formula, symmetry, functional, result
trigonal Zr4HfS3Se7, "P3m1, trigonal", r2SCAN+rVV10, unit cell volume (15 atoms) 370.4 Å³; volume per atom 24.69 Å³
monoclinic Fe2YI8, "C2/m, monoclinic", r2SCAN+U+rVV10, unit cell volume (22 atoms) 1033 Å³
cubic rubidium calcium bromide (RbCaBr3), "Pm-3m, cubic", r2SCAN, unit cell volume (Z = 1) 183.5 Å³
AgTaO3, F-43m, r2SCAN, unit cell volume 1130 Å³; number of formula units Z 16
Sr2SeS, R-3m, r2SCAN+rVV10, unit cell volume (hexagonal axes) 345.2 Å³; number of formula units Z 3; volume per atom 28.77 Å³
tetragonal Ir4NiLa2Sb3, "P-4m2, tetragonal", r2SCAN, unit cell volume 206.4 Å³; number of atoms in the cell 10; volume per atom 20.64 Å³
monoclinic GaInTe2, "Pm, monoclinic", HSE06+D3, unit cell volume 250.0 Å³; number of formula units Z 2
rhombohedral Ca3LiN, "R3m, rhombohedral", PBEsol, unit cell volume (hexagonal axes) 398.7 Å³; number of atoms in the cell 15; volume per atom 26.58 Å³
cubic WRbCs2F6, "Fm-3m, cubic", r2SCAN, unit cell volume (40 atoms) 827.3 Å³
monoclinic AuAgY2S4, "Pm, monoclinic", HSE06, unit cell volume (8 atoms) 188.7 Å³
orthorhombic Pd3Cr2Na, "Imma, orthorhombic", PBE, unit cell volume 436.6 Å³; number of formula units Z 4
triclinic Ca2GaSbB4O12, "P-1, triclinic", r2SCAN, unit cell volume 211.4 Å³; number of formula units Z 1; volume per atom 10.57 Å³
tetragonal digallium pentatelluride (Ga2Te5), "I4/m, tetragonal", r2SCAN+rVV10, unit cell volume (Z = 2) 439.7 Å³
Ag3Cu2NiSb2, R3m, r2SCAN, unit cell volume (hexagonal axes) 404.8 Å³; number of formula units Z 3
monoclinic GdNO5H2, "P21, monoclinic", r2SCAN+rVV10, unit cell volume (Z = 2) 176.2 Å³
tetragonal Au2SrBaS2F2, "P4mm, tetragonal", PBEsol, unit cell volume 152.7 Å³; number of atoms in the cell 8; volume per atom 19.08 Å³
Co8Al, I4/mmm, r2SCAN, unit cell volume 199.6 Å³; number of atoms in the cell 18
C14 Mn2Ti, -, PBE0, unit cell volume (12 atoms) 199.9 Å³; volume per atom 16.66 Å³
tetragonal Zn4Pt3PdBa2, "P-4m2, tetragonal", r2SCAN, unit cell volume (Z = 1) 206.8 Å³
Ti4NiZn, P4/mmm, r2SCAN, unit cell volume (6 atoms) 91.50 Å³
orthorhombic Ga2In2P3Sb, "Amm2, orthorhombic", PBEsol, unit cell volume 395.5 Å³; number of formula units Z 2
titanium nitride (TiN), -, CHGNet 0.3.0 (machine-learned potential), unit cell volume (8 atoms) 76.64 Å³; volume per atom 9.580 Å³
rhombohedral In5B2Sb3As4, "R3m, rhombohedral", r2SCAN, unit cell volume (hexagonal axes) 1122 Å³; number of atoms in the cell 42
tetragonal InCd2LiSe4, "I-42m, tetragonal", AM05, unit cell volume (Z = 2) 439.7 Å³
tetragonal Sn4NiMn, "I422, tetragonal", r2SCAN, unit cell volume (Z = 2) 238.7 Å³
rhombohedral MgSr7Ba24O32, "R3m, rhombohedral", r2SCAN0, unit cell volume (hexagonal axes) 3865 Å³; number of formula units Z 3; volume per atom 20.13 Å³
tetragonal AuTa4, "I4/m, tetragonal", r2SCAN, unit cell volume (Z = 2) 178.6 Å³
tetragonal In2Cu2NiAuHf2, "P-4m2, tetragonal", PBEsol, unit cell volume 130.5 Å³; number of atoms in the cell 8
InZr2C MAX phase, -, PBEsol, unit cell volume (8 atoms) 143.4 Å³
Ta2CSi, Pmmn, r2SCAN, unit cell volume 112.3 Å³; number of formula units Z 2
tetragonal Mn2GeAl, "P4/mmm, tetragonal", PBEsol, unit cell volume 48.52 Å³; number of formula units Z 1; volume per atom 12.13 Å³
monoclinic V3MgO4, "C2/m, monoclinic", r2SCAN+U, unit cell volume 317.1 Å³; number of formula units Z 4